Calculated properties

PbIn4Sr3 [Cmcm] was studied in HSE06 + SOC, where its undoped a-axis Seebeck coefficient at room temperature equals 9 μV K⁻¹, its undoped a-axis Seebeck coefficient at 600 K equals 14 μV K⁻¹, its undoped a-axis Seebeck coefficient at 900 K equals 14 μV K⁻¹, its b-axis Seebeck coefficient αb (undoped, T = 300 K) equals 3 μV K⁻¹, its b-axis Seebeck coefficient αb (undoped, T = 600 K) equals 3 μV K⁻¹ and its b-axis Seebeck coefficient αb (undoped, T = 900 K) equals 1 μV K⁻¹. Within r²SCAN + SOC, ZnBaGe [P6_3/mmc] (remark: The undoped crystal's own electrons and holes change the coefficient by 10 μV/K or more up to 10²¹ per cm³ at 300 K, up to 10²¹ at 600 K and up to 10²¹ at 900 K, and the second set's often at heavier doping and lower temperature too. Those values, of which some even have their sign reversed, hang on the overlap, and on giving electrons and holes the same relaxation time. r2SCAN can close a real gap. HSE06 gives these bands no gap) is found to have a thermopower S (undoped, T = 300 K) of -2 μV K⁻¹, a thermopower S (undoped, T = 600 K) of -4 μV K⁻¹ and a thermopower S (undoped, T = 900 K) of -1 μV K⁻¹. PtTiSi [Pnma] was studied in r²SCAN + SOC (remark: The undoped crystal's own electrons and holes change the coefficient by 10 μV/K or more up to 10²¹ per cm³ at 300 K, up to 10²¹ at 600 K and up to 10²¹ at 900 K, and the second set's often at heavier doping and lower temperature too. Those values hang on the overlap, and on giving electrons and holes the same relaxation time. HSE06 gives these bands no gap), where its intrinsic Seebeck coefficient along the c axis at room temperature equals 35 μV K⁻¹, its intrinsic Seebeck coefficient along the c axis at 600 K equals 9 μV K⁻¹ and its intrinsic Seebeck coefficient along the c axis at 900 K equals -14 μV K⁻¹. MgHg4Se5 [I-4m2] was studied in HSE06 + SOC, where its thermopower S (undoped, T = 300 K) equals -459 μV K⁻¹, its thermopower S (undoped, T = 600 K) equals -235 μV K⁻¹ and its thermopower S (undoped, T = 900 K) equals -167 μV K⁻¹. Within r²SCAN + SOC, SnZn2SiN4 [Pmn2_1] is found to have an undoped a-axis Seebeck coefficient at 900 K of -344 μV K⁻¹, a b-axis Seebeck coefficient αb (undoped, T = 900 K) of -856 μV K⁻¹ and an intrinsic Seebeck coefficient along the c axis at 900 K of -800 μV K⁻¹. TlPd3H [Pm-3m] was studied in HSE06 + SOC, where its thermopower S (undoped, T = 300 K) equals 8 μV K⁻¹, its thermopower S (undoped, T = 600 K) equals 15 μV K⁻¹ and its thermopower S (undoped, T = 900 K) equals 22 μV K⁻¹. Within r²SCAN + SOC, Hg3MgS4 [P-43m] (remark: The undoped crystal's own electrons and holes change the coefficient by 10 μV/K or more up to 10¹⁹ per cm³ at 900 K, and the second set's often at heavier doping and lower temperature too. Those values hang on the gap, and on giving electrons and holes the same relaxation time. r2SCAN usually makes a gap too narrow. HSE06 gives these bands a gap of 1.36 eV) is found to have a thermopower S (undoped, T = 600 K) of -462 μV K⁻¹ and a thermopower S (undoped, T = 900 K) of -288 μV K⁻¹. Within HSE06 + SOC, LaPdScSe3 [P21/m] is found to have a Seebeck coefficient S of the undoped material in its most conductive direction at room temperature of 69 μV K⁻¹, a Seebeck coefficient S of the undoped material in its most conductive direction at 600 K of 24 μV K⁻¹, a Seebeck coefficient S of the undoped material in its most conductive direction at 900 K of -1 μV K⁻¹, an undoped Seebeck coefficient along the second-best conducting direction at room temperature of -270 μV K⁻¹, an undoped Seebeck coefficient along the second-best conducting direction at 600 K of -182 μV K⁻¹ and an undoped Seebeck coefficient along the second-best conducting direction at 900 K of -158 μV K⁻¹.